First-principles data

Cu₂InBSe₄ (I4̄, No. 82)
functional: DFT (r2SCAN)
Cu-projected ⟨ωph⟩: 114 cm⁻¹
In-projected ⟨ωph⟩: 126 cm⁻¹
B-projected ⟨ωph⟩: 505 cm⁻¹
Se-projected ⟨ωph⟩: 170 cm⁻¹

Sc₄GaCBi (Cmcm, No. 63)
functional: DFT (r2SCAN)
solar-weighted absorptance of an optically thick sample: 52 %
daylight transmission at 10 nm thickness: 33 %
energy width ΔE of the hyperbolic window: 0.00 eV
mean ε2 over 800–2500 nm (interband only, no Drude term): 24

Mo₃CoP₄ (R3̄m, No. 166)
functional: r2SCAN+rVV10
atomic volume: 14.3 Å³ per atom

BiIn₂Te₄ (P4/nnc, No. 126), 300 K
functional: r2SCAN+rVV10
phononic part of the thermal conductivity: 1.4 W m-1 K-1
monoisotopic lattice thermal conductivity: 1.5 W m-1 K-1
lattice thermal conductivity κL for 100 nm grains: 0.94 W m-1 K-1
phonon thermal diffusivity: 1.3 mm²/s
isochoric volumetric heat capacity: 1.12 MJ/(m³ K)
heat-capacity-weighted relative anharmonic linewidth (% of phonon frequency): 1.7